First-principles data

* YbH<sub>6</sub>S<sub>4</sub>O<sub>16</sub> (P-1, No. 2): r²SCAN+rVV10 shifted to the HSE06 gap 589 nm refractive index for polarization 50° off the c-axis 1.51, 589 nm refractive index along an indicatrix axis inclined at 10° to b 1.55, refractive index n at 33° from [100] (λ = 589 nm) 1.58
* MoO<sub>2</sub>Cl<sub>2</sub>·H<sub>2</sub>O (Pmn2<sub>1</sub>, No. 31): r²SCAN+rVV10 shifted to the HSE06 gap RI at 589 nm (along a) 2.25, index of refraction for b-polarized light (589 nm) 2.14, refractive index at 589 nm for light polarized along c 1.96